r2SCAN gives tetragonal Au2 Mg3 Sn1 (001) (#123) (outermost layer a half-occupied layer of Sn, subsurface Mg) a work function of 4.42 eV. r2SCAN gives rhombohedral BaTiO3 (#160) ((0001) in-plane biaxial strain of +2.4%, no out-of-plane cell relaxation) a mean distance to the nearest neighbour of 2.047 Å, a shortest distance from Ba to its first shell of neighbours of 2.790 Å and a longest distance from Ba to its first shell of neighbours of 2.963 Å. r2SCAN+U gives orthorhombic As1 Mn1 Na1 O4 (#62) a mean spins with what they induce (Mn) of 5 μB. r2SCAN predicts that tetragonal Mn1 P2 Ru1 Sr1 (#119) has a bulk modulus of 80 GPa. r2SCAN predicts that rhombohedral K4 N6 O12 Ru1 (#148) has a rms displacement at 298 K (K, c) of 0.147 Å, a rms displacement at 298 K (K, perpendicular to c) of 0.157 Å, a rms displacement at 298 K (Ru, c) of 0.111 Å, a rms displacement at 298 K (Ru, perpendicular to c) of 0.102 Å, a rms displacement at 298 K (N, c) of 0.124 Å and a rms displacement at 298 K (N, perpendicular to c) of 0.121 Å. r2SCAN gives monoclinic Cu1 H3 Li2 (#15) an electron mass (at 21° from a) of 0.14 m_e, an electron mass (at 2° from [101]) of 0.62 m_e and an electron mass (along b) of 1.2 m_e. r2SCAN gives tetragonal Cu3 Ge4 Ir1 Sr2 (#115) a formation energy of -0.42 eV/atom. r2SCAN gives GaAlBi2 (R3m) a lowest optical phonon at the zone centre (negative if imaginary) of 33.76 cm⁻¹. r2SCAN+rVV10 gives a Cu(100)/Ba4As2O(001) stack (remark: this method failed a lab check: work of separation) a work of separation of 1.01 J/m². r2SCAN+rVV10 with HSE06 band edges predicts that nitrogen incorporated on the sulfur sublattice (NS) in rhombohedral S2 Zr1 (#166) (Wyck. 6c, x/a = 0, y/b = 0, z/c = 0.21) has a transition level above valence band (0/-1) of 0.02 eV and a transition level below conduction band (0/-1) of 1.61 eV. r2SCAN+rVV10 predicts that tetragonal Ge1 Hg2 Te4 (001) (#82) has a surface energy of 0.33 J/m2. HSE06 gives monoclinic Au4 Ge4 Zr3 (#6) a calculated band gap with spin-orbit coupling of 0.00 eV. r2SCAN gives monoclinic Ag1 Cu1 O6 V2 (#15) an energy above hull of 23 meV/atom, a cohesive energy of 5.20 eV/atom and a density of 4.50 g/cm³. r2SCAN gives monoclinic Ge4 Pt2 Sr3 (#12) a mean Bader basin volume (Sr) of 19.5 Å³, a mean Bader basin volume (Pt) of 30.7 Å³ and a mean Bader basin volume (Ge) of 25.3 Å³. r2SCAN gives hexagonal N1 Y1 (#194) a mean on site force constant (Y) of 231 N/m and a mean on site force constant (N) of 160 N/m. r2SCAN predicts that cubic Bi4 Cu3 La3 (#220) has a bulk modulus of 67 GPa.